Calculated properties

At the r2SCAN+rVV10 level, ordered CaIn$_2$As$_{1.5}$P$_{0.5}$ in P3m1 shows a unit cell volume (10 atoms) of 259.6 Å³ and a volume per atom of 25.96 Å³.